Calculated properties

[r2SCAN] Ba4SbI5 in C2/m: average distance from I to its 3 nearest neighbors = 3.524 angstrom